r²SCAN predicts that D019 WIr3 has a superconducting gap of 0.058 meV, a London penetration depth of 46 nm, a coherence length of 1400 nm, a Sommerfeld coefficient with phonon enhancement of 6.9 mJ/(K² mol of formula units), a states of both spins at Fermi level of 0.52 per eV per atom and a plasma energy of 5.1 eV.
r²SCAN gives Mg3Ni2In2 in R-3m a shear modulus of 33.3 GPa, a Young's modulus of 87.0 GPa, a Poisson ratio of 0.31, a density of 5.66 g/cm³, a hydrostatic bulk modulus of 72.0 GPa and a universal anisotropy index of 0.54.
r²SCAN predicts that Sc6Se5 in C2/m has an elastic constant (C44) of 49.1 GPa, an elastic constant (C55) of 55.0 GPa, an elastic constant (C66) of 35.3 GPa, an elastic constant (C15) of -22.3 GPa, an elastic constant (C25) of 16.5 GPa and an elastic constant (C35) of -1.8 GPa.
r²SCAN predicts that Li2PtO3 in C2/m has an energy of formation of -1.50 eV/atom.
r²SCAN+rVV10 predicts that Al(111) [Fm-3m] deposited on Mg2PN3(100) [Cmc21], lattice match 2 has a shortest distance across of 2.04 Å and an interface dipole of 2.70 eV.
r²SCAN gives Ba3Pd8Au in R3m a reflectance (450 nm) of 48 %, a reflectance (550 nm) of 49 %, a reflectance (633 nm) of 47 % and a reflectance (650 nm) of 47 %.
r²SCAN+rVV10 with HSE06 band edges predicts that the CaS(100) [Fm-3m]/AlP(110) [F-43m] interface has a valence offset (film less substrate) of -0.41 eV and a conduction offset (film less substrate) of 0.72 eV.
SevenNet-l3i5 (machine-learned potential) predicts that In3Y4BN8 in P3m1 (at 5 GPa) has a volume of 15.6 Å³/atom.
r²SCAN gives V3Au in Cmmm a states at the Fermi level of 0.67 per eV per atom.
HSE06 predicts that holes trapped by the film itself in a-N18.18O45.45Si36.36 (remark: this method failed its lab check in oxides; a learned potential made the glass; HSE06 spreads holes too much in silica) has a standard deviation over sites of the transition level above valence band (+1/0) of 0.18 eV.
r²SCAN gives MgNi2RhN in P4/mmm (remark: metallic, and in good metals electrons carry most of the heat) a bulk over shear modulus of 3.02, a longitudinal sound speed of 6.18 km/s, a transverse sound speed of 2.96 km/s, a mean sound speed of 3.33 km/s, a Debye temperature of 438 K and a minimum lattice thermal conductivity of 1.3 W/(m K).
r²SCAN+rVV10 gives C14H6Dy2K2O18 in P-1 a shear modulus of 17.6 GPa, a Young's modulus of 45.6 GPa, a Poisson ratio of 0.30, a density of 3.01 g/cm³, a hydrostatic bulk modulus of 34.4 GPa and a universal anisotropy index of 2.3.
r²SCAN+U and HSE06 predicts that AgMnVO4 in Pnma has a strongest infrared line of 792 cm-1, a strongest infrared line's intensity of 1394 km/mol, a total infrared intensity of 5339 km/mol and a highest polar longitudinal frequency of 901 cm-1.
r²SCAN gives Ca2CuIrO6 in P21/c (remark: elastically unstable) an elastic constant (C44) of 87.8 GPa, an elastic constant (C55) of 68.0 GPa, an elastic constant (C66) of -7.2 GPa, an elastic constant (C15) of -8.1 GPa, an elastic constant (C25) of 1.0 GPa and an elastic constant (C35) of -6.3 GPa.
Meep, on r²SCAN predicts that GdBi4O8 in Cm has a wire-grid extinction ratio at 365 nm of 5.8 dB and a wire-grid transmittance at 365 nm of 86 %.
As measured, SiO2 (phase not stated) has a band gap of 9.0 eV (indirect). HSE06 gives SiO2 in Imma a theoretical band gap of 4.06 eV.
r²SCAN gives LaRhN3 in Cmmm a unscreened plasma energy of free electrons of 2.62 eV, a least unscreened plasma energy over polarisations of 2.06 eV, a lowest plasmon of 11.63 eV, a sunlight absorbed by an opaque piece of 56 %, a daylight through a 10 nm film of 31 % and a width of hyperbolic range of 0.00 eV.
r²SCAN+rVV10 gives SrPtSb in P63/mmc an energy of formation of -1.05 eV/atom.
r²SCAN+rVV10 predicts that HgCd4Te5 in I-4 has an energy of formation of -0.44 eV/atom.
r²SCAN+rVV10 predicts that CaIn2Bi2 in I4/mmm has an electrons per atom (filled shells, In 5s) of 1.3, a band centre from the Fermi level (filled shells, In 5s) of -4.85 eV, an electrons per atom (filled shells, In 5p) of 1.7, an electrons per atom (filled shells, Bi 6s) of 1.8, a band centre from the Fermi level (filled shells, Bi 6s) of -10.65 eV and an electrons per atom (filled shells, Bi 6p) of 3.7.
r²SCAN+U and HSE06 gives Ba2YCr3O7 in Pmmm a strongest infrared line of 342 cm-1, a strongest infrared line's intensity of 2136 km/mol, a total infrared intensity of 13694 km/mol and a highest polar longitudinal frequency of 687 cm-1.
r²SCAN predicts that Cr2SiO4 in Fddd has a density of 4.27 g/cm³, an energy above competing phases of 113 meV/atom and a cohesive energy of 5.63 eV/atom.
r²SCAN with spin–orbit coupling gives HfCo2Zn in P4/mmm an orbital moments (spins along c, Co) of 0.054 μB.
SevenNet-l3i5 (machine-learned potential) predicts that Sn2GeSi9 in P3m1 has a lowest optical phonon at the zone centre (negative if imaginary) of 37.46 cm⁻¹.
r²SCAN predicts that Sr2Ir4SnAs3 in P-4m2 has a states at the Fermi level of 0.35 per eV per atom.
r²SCAN predicts that IrTe2 on Ga2AsSb(110) has an interface energy of 0.17 J/m².
r²SCAN gives In3GaBN5 in R3m a hole mass (harmonic mean over directions) of 0.204 m_e.
r²SCAN gives Ni5PtZn2 in Cmmm a shear modulus of 74.2 GPa, a Young's modulus of 198 GPa, a Poisson ratio of 0.33, a density of 10.9 g/cm³, a hydrostatic bulk modulus of 197 GPa and a universal anisotropy index of 1.5.
r²SCAN predicts that Sc8Zr4In in C2/m has a field gradient Vzz (In) of 12.3 ×10²¹ V/m², a field gradient's asymmetry (In) of 0.57, a quadrupole coupling size (In) of 230 MHz and a highest NQR line (In) of 37.3 MHz.
r²SCAN predicts that Sc4PdGe3 in Pmm2 has an interband ε2 (0.5 eV) of 52, an interband ε2 (0.75 eV) of 47, an interband ε2 (1 eV) of 29, an interband ε2 (1.25 eV) of 21, an interband ε2 (1.5 eV) of 21 and an interband ε2 (2 eV) of 15.
r²SCAN predicts that RbSrAlF6 in Imma has a quadrupole coupling size (Sr) of 59.3 MHz, a highest NQR line (Sr) of 9.51 MHz, a field gradient Vzz (Al) of 2.77 ×10²¹ V/m², a field gradient's asymmetry (Al) of 0.00, a quadrupole coupling size (Al) of 9.83 MHz and a highest NQR line (Al) of 2.95 MHz.
r²SCAN predicts that La2AuZn7 in P-4m2 has a plasma frequency of 4.35 eV, a rms Fermi velocity of 4.21 ×10⁵ m/s, a resistivity times mean free path of 12.1 ×10⁻¹⁶ Ω m², a lowest plasma frequency of 3.57 eV, a highest plasma frequency of 4.69 eV and a resistivity times mean free path along best axis of 10.2 ×10⁻¹⁶ Ω m².